Calculated properties

At the r2SCAN level, Ca2Pd(PO4)2 (C2/m) shows a minimum P–O interatomic distance of 1.51 Å, a minimum Pd–O interatomic distance of 2.01 Å and a minimum Ca–O interatomic distance of 2.35 Å.
According to r2SCAN+rVV10, F-43m boron arsenide (110) with an I4/mcm dicobalt boride (101) overlayer has a shortest film–substrate distance of 2.00 Å and an interface dipole of -0.39 eV.